Computed values

When Cu2ZnTiS4 (I-42m) is calculated with PBEsol (remark: doubtful), the static relative permittivity is 14.7.
When CaMgPd2O6 (Amm2, #38) is calculated with PBEsol (remark: doubtful), the static relative permittivity is 19.1.